Q: What does r2SCAN with HSE06 band edges give for the point defect $\mathrm{F_{S}}$ in S$_{4}$Sc$_{2}$Sr [Pnma] (site 4c at 0.09 0.25 0.57, in the growth that favours it most)?
A: The formation energy with the Fermi level at midgap is 0.09 eV.

Q: What does r2SCAN+rVV10 give for IPoY [Pmmn]?
A: The ΔH$_{f}$ is -1.5 eV per atom.

Task: estimate the HSE06 result for the ($\mathrm{Sr_{Hf}}$ + $\mathrm{In_{Hf}}$) complex in monoclinic HfO$_{2}$ [P2$_{1}$/c] (remark: the host may rearrange around In_Hf–Sr_Hf(+2); the host may rearrange around In_Hf–Sr_Hf(0)).
Answer: (2+/0) defect level above the top of the valence band 0.22 eV and (2+/0) defect level below the bottom of the conduction band 5.46 eV

Task: estimate the r2SCAN+rVV10 result for AgBr$_{5}$K$_{4}$ [I4].
Answer: convex hull distance ΔE$_{hull}$ 30 meV per atom, E$_{coh}$ 3.07 eV per atom and crystal density 3.40 g/cm³

Q: What does PBEsol give for Pt$_{3}$Te$_{2}$ [R32] (+0.75% biaxial strain in the (11-20) plane)?
A: The mean atomic volume is 21 Å³ per atom.

Q: What does r2SCAN give for CrMn$_{2}$V$_{8}$ [C2/m]?
A: The ΔH$_{f}$ is 0.0 eV per atom.

Q: What does r2SCAN give for FHfN [P2$_{1}$/c]?
A: The crystal density is 9.49 g/cm³, the E$_{hull}$ (compound itself excluded from the hull) is -53 meV per atom and the E$_{coh}$ is 6.89 eV per atom.

Task: estimate the r2SCAN+rVV10 result for a PdCoO$_{2}$(0001) [R$\bar{3}$m]/Y$_{6}$WO$_{12}$(10$\bar{1}$1) [R$\bar{3}$] stack (remark: this method failed a lab check: work of separation).
Answer: work of interfacial separation 1.97 J/m2

Q: What does r2SCAN give for MnAu6Ge [I4/mmm]?
A: The crystal density is 15.5 g/cm³.

Q: What does r2SCAN give for BCo$_{4}$Ge [Pnma]?
A: The ΔH$_{f}$ is 0.0 eV per atom.

Task: estimate the r2SCAN result for Li$_{4}$NbO$_{4}$ [I4/m].
Answer: bare Drude plasma energy 3.18 eV, minimum principal-axis bare plasma energy ħω_p,min 0.08 eV, lowest plasmon energy ħω_pl 3.40 eV, interband absorption onset energy 8.40 eV, width of the transparency window above the plasmon 5.00 eV and solar absorptance of an opaque sample 61 %

Q: What does PBEsol0 give for K$_{3}$MgO$_{12}$P$_{3}$Zn$_{2}$ [C2] (on the lattice of K3MgZn2As3O12)?
A: The theoretical direct band gap is 6.578 eV.